Computed values

LiLuF4 [P2/c] by GGA-PBEsol -> atomic volume 11.3 A^3/atom
K4Au2PBi [Amm2], +1% uniaxial strain along [100] by r²SCAN -> atomic volume 32.3 A^3/atom
KH2PO3Se [Cm] by WC -> atomic volume 15.0 A^3/atom
Nb2Ta2AlGa [P-3m1], (2,2) superlattice by SevenNet-0 (machine-learned potential) -> atomic volume 17.3 A^3/atom